DFT results

Crystal  Space group  Functional  Result
V2Hf2O7  C2/m  r²SCAN  cell volume 290.6 Å³; number of formula units Z 2
Sc3Mg  P4/mmm  r²SCAN  unit cell volume (4 atoms) 97.80 Å³; volume per atom 24.45 Å³